First-principles data

## tetragonal AlBa2O6Ta [P4/mmm]
SCAN+rVV10 results
cell volume V (Z = 1): 127.2 Å³
volume per atom: 12.72 Å³

## WMn2In [P4/mmm]
MACE-MPA-0 (machine-learned potential) results
cell volume V (4 atoms): 61.42 Å³

## tetragonal AgAlLiS4Sc [I-4]
DFT (LDA) results
cell volume V: 329.5 Å³
number of formula units Z: 2

## Li2MgGa [Fm-3m]
DFT (LDA) results
cell volume V (16 atoms): 244.6 Å³